Compound & Space group & Functional & Result \\
\hline
Ti$_{2}$BN & Cmcm & PET-OMat-S (machine-learned potential) & volume of the unit cell 163.0 Å³; number of atoms in the cell 16; volume per atom 10.19 Å³ \\
PtC$_{8}$S$_{4}$F$_{12}$ & P2$_{1}$/c & r²SCAN+D4 & volume of the unit cell 724.5 Å³; number of formula units Z 2; volume per atom 14.49 Å³ \\
AgAuBr4 & C2/c & r²SCAN+D3(BJ) & volume of the unit cell 667.4 Å³; number of atoms in the cell 24 \\
BC2V6 & R-3 & PET-MAD-S 1.6 (machine-learned potential) & volume of the unit cell (hexagonal axes) 295.7 Å³; number of formula units Z 3 \\